{"formula": "Sr2Mn2P2N", "sg": "C2/m", "xc": "hybrid DFT (HSE06)", "computed energy band gap [eV]": 0.00}